{"compound": "SScSe", "space_group": "C2/m, no. 12", "system": "temp. 300 K", "method": "r2SCAN", "heat-carrier mean free path (median) [nm]": 26, "median group speed of heat-conducting phonon modes [km s⁻¹]": 2.4, "median τph (heat carriers) [ps]": 11}
{"compound": "ordered Mg0.2Cd0.8S", "space_group": "I-4, no. 82", "system": "temp. 300 K", "method": "r2SCAN+rVV10", "heat-carrier mean free path (median) [nm]": 190, "median group speed of heat-conducting phonon modes [km s⁻¹]": 2.2, "median τph (heat carriers) [ps]": 80}
{"compound": "Ba3CaPdO6", "space_group": "R-3c", "system": "at 300 K", "method": "r2SCAN", "heat-carrier mean free path (median) [nm]": 41, "median group speed of heat-conducting phonon modes [km s⁻¹]": 2.7, "median τph (heat carriers) [ps]": 12}
{"compound": "CuIn5Te8", "space_group": "P-42m, no. 111", "system": "temp. 300 K", "method": "r2SCAN+rVV10", "heat-carrier mean free path (median) [nm]": 49, "median group speed of heat-conducting phonon modes [km s⁻¹]": 1.4, "median τph (heat carriers) [ps]": 31}
{"compound": "Al3FeO8Zn2", "space_group": "R-3m, no. 166", "system": "temp. 300 K", "method": "r2SCAN+U", "heat-carrier mean free path (median) [nm]": 120, "median group speed of heat-conducting phonon modes [km s⁻¹]": 4.3, "median τph (heat carriers) [ps]": 26}
{"compound": "gamma-Ca2SiO4", "space_group": "Pnma", "system": "at 300 K", "method": "r2SCAN", "heat-carrier mean free path (median) [nm]": 30, "median group speed of heat-conducting phonon modes [km s⁻¹]": 3.7, "median τph (heat carriers) [ps]": 8.1}
{"compound": "GdO2Rb", "space_group": "R-3m, no. 166", "system": "temp. 300 K", "method": "r2SCAN", "heat-carrier mean free path (median) [nm]": 18, "median group speed of heat-conducting phonon modes [km s⁻¹]": 2.4, "median τph (heat carriers) [ps]": 8.2}
{"compound": "Tl2PbHfS4", "space_group": "C2/c", "system": "at 300 K", "method": "r2SCAN+rVV10", "heat-carrier mean free path (median) [nm]": 21, "median group speed of heat-conducting phonon modes [km s⁻¹]": 1.4, "median τph (heat carriers) [ps]": 14}
{"compound": "DyH3NiO7S", "space_group": "Pnma, no. 62", "system": "temp. 300 K", "method": "r2SCAN+U", "heat-carrier mean free path (median) [nm]": 13, "median group speed of heat-conducting phonon modes [km s⁻¹]": 2.7, "median τph (heat carriers) [ps]": 4.6}
{"compound": "Bi2BrO4Pr", "space_group": "P4/mmm, no. 123", "system": "temp. 600 K", "method": "r2SCAN", "heat-carrier mean free path (median) [nm]": 14, "median group speed of heat-conducting phonon modes [km s⁻¹]": 2.1, "median τph (heat carriers) [ps]": 6.6}
{"compound": "CuLaSe2", "space_group": "P2_1/c, no. 14", "system": "temp. 300 K", "method": "r2SCAN", "heat-carrier mean free path (median) [nm]": 22, "median group speed of heat-conducting phonon modes [km s⁻¹]": 2.1, "median τph (heat carriers) [ps]": 10}
{"compound": "M′-type O4SmTa", "system": "temp. 300 K", "method": "r2SCAN", "heat-carrier mean free path (median) [nm]": 36, "median group speed of heat-conducting phonon modes [km s⁻¹]": 2.8, "median τph (heat carriers) [ps]": 12}
{"compound": "CaS7Y4", "space_group": "Cm, no. 8", "system": "temp. 300 K", "method": "r2SCAN", "heat-carrier mean free path (median) [nm]": 6.7, "median group speed of heat-conducting phonon modes [km s⁻¹]": 2.5, "median τph (heat carriers) [ps]": 2.5}
{"compound": "PtS8Sn3", "space_group": "R-3m, no. 166", "system": "temp. 300 K", "method": "r2SCAN+rVV10", "heat-carrier mean free path (median) [nm]": 100, "median group speed of heat-conducting phonon modes [km s⁻¹]": 3.1, "median τph (heat carriers) [ps]": 27}
{"compound": "PtRuSb2Zr2", "space_group": "I-42d, no. 122", "system": "temp. 600 K", "method": "r2SCAN", "heat-carrier mean free path (median) [nm]": 34, "median group speed of heat-conducting phonon modes [km s⁻¹]": 2.5, "median τph (heat carriers) [ps]": 13}
{"compound": "C40 CrSi2", "space_group": "P6222", "system": "at 300 K", "method": "r2SCAN", "heat-carrier mean free path (median) [nm]": 39, "median group speed of heat-conducting phonon modes [km s⁻¹]": 4.9, "median τph (heat carriers) [ps]": 8.9}
{"compound": "O3PbRb2", "space_group": "Cmc2_1, no. 36", "system": "temp. 300 K", "method": "r2SCAN", "heat-carrier mean free path (median) [nm]": 5.5, "median group speed of heat-conducting phonon modes [km s⁻¹]": 1.9, "median τph (heat carriers) [ps]": 3.3}
{"compound": "SrGa2S4", "space_group": "Fddd", "system": "at 300 K", "method": "r2SCAN", "heat-carrier mean free path (median) [nm]": 74, "median group speed of heat-conducting phonon modes [km s⁻¹]": 2.5, "median τph (heat carriers) [ps]": 24}
{"compound": "Ba4O12Ta2W", "space_group": "R3m, no. 160", "system": "temp. 600 K", "method": "r2SCAN", "heat-carrier mean free path (median) [nm]": 7.1, "median group speed of heat-conducting phonon modes [km s⁻¹]": 2.5, "median τph (heat carriers) [ps]": 2.9}
{"compound": "BaSrGaGeN", "space_group": "P21/m", "system": "at 300 K", "method": "r2SCAN+rVV10", "heat-carrier mean free path (median) [nm]": 31, "median group speed of heat-conducting phonon modes [km s⁻¹]": 2.2, "median τph (heat carriers) [ps]": 13}
{"compound": "Ga2O5Zn2", "space_group": "R3m, no. 160", "system": "temp. 300 K", "method": "r2SCAN", "heat-carrier mean free path (median) [nm]": 26, "median group speed of heat-conducting phonon modes [km s⁻¹]": 2.9, "median τph (heat carriers) [ps]": 8.3}
{"compound": "AsGaO4", "space_group": "I4_1md, no. 109", "system": "temp. 300 K", "method": "r2SCAN", "heat-carrier mean free path (median) [nm]": 34, "median group speed of heat-conducting phonon modes [km s⁻¹]": 4.2, "median τph (heat carriers) [ps]": 6.7}
{"compound": "In2O5Sn", "space_group": "Cmcm, no. 63", "system": "temp. 600 K", "method": "r2SCAN", "heat-carrier mean free path (median) [nm]": 24, "median group speed of heat-conducting phonon modes [km s⁻¹]": 3.0, "median τph (heat carriers) [ps]": 6.3}
{"compound": "MnN3Sr2", "space_group": "Cmce, no. 64", "system": "temp. 600 K", "method": "r2SCAN", "heat-carrier mean free path (median) [nm]": 12, "median group speed of heat-conducting phonon modes [km s⁻¹]": 2.9, "median τph (heat carriers) [ps]": 3.7}